Task: estimate the r²SCAN+U result for TiTaO3 (space group P-62m).
Answer: atomic volume 25 Å³ per atom